Computed values

B3PW91 predicts that Sn2SSeTe2 (P1) (remark: doubtful: it includes the strain energy of another functional's geometry) has an energy relative to the C2 order with 100% unlike pairs of 5.039 meV/atom.